Simulation summary

PtRh (space group R-3m, No. 166) by PBEsol+DMFT → Sommerfeld coefficient γ 9.434 mJ/(mol K²)
Ni3Sn4 with Fe on 4 of 9 Ni sites by DFT (r2SCAN) → volume change relative to the constituent elements -10.26 %, heat of formation -0.1131 eV/atom, E(compound) − E(competing phases) 0.0230 eV/atom